## NiMnTi2N4 (#59)
r2SCAN results
unit-cell volume (16 atoms): 170.9 Å³
volume per atom: 10.68 Å³

## SrYGa4 (#216)
vdW-DF2 results
unit-cell volume: 567.8 Å³
number of formula units Z: 4

## NbPtCo2 (#38)
r2SCAN results
remark: doubtful
unit-cell volume (16 atoms): 215.9 Å³

## GeBr (#164)
r2SCAN+rVV10 results
unit-cell volume: 119.2 Å³
number of formula units Z: 2